compound; space group; functional; result
rock-salt LaP; Fm-3m; PBE+D3(BJ); "cell volume V 215.9 Å³; number of formula units Z 4"
orthorhombic VTbO3; -; r2SCAN+U; cell volume V (20 atoms) 225.6 Å³
Mg3Au2Zn; Cmmm; PBEsol; "cell volume V 206.3 Å³; number of formula units Z 2; volume per atom 17.19 Å³"
SnCa2SiAs4; I-4; BEEF-vdW; "cell volume V 447.8 Å³; number of formula units Z 2; volume per atom 27.98 Å³"
VTaO5; Pmn21; PBE; cell volume V (14 atoms) 186.7 Å³
Sn3KAs3; Pnma; r2SCAN+rVV10; "cell volume V 810.9 Å³; number of atoms in the cell 28"
Zr2Gd2O7; C2/m; SevenNet-0+D3(BJ) (machine-learned potential); "cell volume V 369.4 Å³; number of formula units Z 2"
CoFe3Lu2; R-3m; PBE; "cell volume V (hexagonal axes) 275.6 Å³; number of formula units Z 3"
OsRe3ScSi2; P2/m; r2SCAN; cell volume V (14 atoms) 215.2 Å³
Al6P2As3Sb; Cm; PBE; "cell volume V 565.1 Å³; number of formula units Z 2; volume per atom 23.55 Å³"
MgTeO4; Cmmm; HSE06; "cell volume V 133.4 Å³; number of atoms in the cell 12"
InPdZr6; I4/mmm; PBEsol; cell volume V (Z = 2) 336.0 Å³